We ran DFT-PBEsol on orthorhombic WInO4 (space group Cmmm, #65) ((001)-plane biaxial strain: +1%) and found that its lowest optical-branch frequency at the BZ center (negative for an imaginary mode) is 99.91 cm^-1.
We ran PET-MAD-S 1.6 (machine-learned potential) on tetragonal InB4PSb4 (space group I-4, #82) and found that its lowest optical-branch frequency at the BZ center (negative for an imaginary mode) is 85.18 cm^-1.
When tetragonal PbSn4SeTe4 (space group I4mm, #107) is calculated with MACE-MPA-0 (machine-learned potential), the lowest optical-branch frequency at the BZ center (negative for an imaginary mode) is -72.02 cm^-1.
When tetragonal AgCuHgGeSe4 (space group I-4, #82) is calculated with DFT-PBEsol, the lowest optical-branch frequency at the BZ center (negative for an imaginary mode) is 25.14 cm^-1.
We ran DFT-PBEsol on tetragonal MnRu5Si4 (space group P4/mmm, #123) (remark: not the ground state) and found that its lowest optical-branch frequency at the BZ center (negative for an imaginary mode) is 53.68 cm^-1.
We ran SevenNet-0 (machine-learned potential) on Ti3W2V (space group P4/mmm) (remark: not the ground state) and found that its lowest optical-branch frequency at the BZ center (negative for an imaginary mode) is 54.84 cm^-1.
We ran SevenNet-0 (machine-learned potential) on tetragonal Hf2RhAu3 (space group P4mm, #99) and found that its lowest optical-branch frequency at the BZ center (negative for an imaginary mode) is 48.57 cm^-1.
We ran PET-MAD-S 1.6 (machine-learned potential) on orthorhombic Cu2In4SbAsTe4 (space group C222, #21) and found that its lowest optical-branch frequency at the BZ center (negative for an imaginary mode) is 43.24 cm^-1.